Computed values

Crystal & Space group & Case & Functional & Remark & Strain energy E_s [meV atom⁻¹] & Uniaxial normal stress (compression negative) [GPa] \\
\hline
manganese aluminum & Pm-3m, no. 221 & uniaxial strain ε = -1.5% along [111] & DFT (r2SCAN) & doubtful & 2.601 & -4.441 \\